SrSnS2 in P4/mmm
functional: PET-OMAD-S (machine-learned potential)
lowest zone-center optical phonon frequency (negative if imaginary): -104.7 1/cm

Cu3AsS4 in P-43m, (111) plane strained biaxially by +2%
functional: r2SCAN meta-GGA
lowest zone-center optical phonon frequency (negative if imaginary): 76.72 1/cm

Cu7Si in Fm-3m, uniaxially strained by -1% along [110]
functional: PET-OMAD-S (machine-learned potential)
lowest zone-center optical phonon frequency (negative if imaginary): 86.17 1/cm

ordered Si0.5Ge0.5 in P3m1, at 1.5 gigapascals
functional: r2SCAN meta-GGA
lowest zone-center optical phonon frequency (negative if imaginary): 61.53 1/cm

ordered Sn0.125Si0.875 in P-4m2, (001) plane strained biaxially by +1.2%
functional: r2SCAN meta-GGA
lowest zone-center optical phonon frequency (negative if imaginary): 84.79 1/cm
average lattice thermal conductivity at 300 K: 48.05 W/(m·K)
phonon thermal conductivity perpendicular to the c-axis at 300 K: 58.28 W/(m·K)
c-axis κ_lat at 300 K: 27.58 W/(m·K)
κl,avg (300 K, no isotope scattering): 52.41 W/(m·K)

TaC in Cmcm, fixed TaB cell
functional: DFT (PBEsol)
lowest zone-center optical phonon frequency (negative if imaginary): -100.8 1/cm

open-framework Si (Si24) in Cmcm, strained +1.12% in shear between [010] and [001]
functional: r2SCAN meta-GGA
lowest zone-center optical phonon frequency (negative if imaginary): 58.91 1/cm

SrGe2I6 in C2/m
functional: r2SCAN+rVV10
lowest zone-center optical phonon frequency (negative if imaginary): 21.71 1/cm